Computed values

Ni₂PtRh₅ (Cm) by PET-OMat-S (machine-learned potential) => elastic-constant Debye temperature TD 413.1 K